Calculated properties

According to optB88-vdW, orthorhombic GeS has an interlayer sliding barrier of 6.84 meV/Å^2 and a sliding barrier ΔE_slide (larger value if there are two inequivalent gaps) of 6.84 meV/Å^2.
According to r2SCAN+D4, GeSe3Si (No. 12) has an interlayer sliding barrier of 2.01 meV/Å^2.